Task: estimate the r²SCAN result for Sr3Mg4Ag4 (Immm).
Answer: NN Mg–Ag separation 2.85 Å and NN Sr–Ag separation 3.33 Å

Q: What does HSE give for In4AlP4As (R3m, no. 160)?
A: The calculated band gap Eg is 1.36 eV.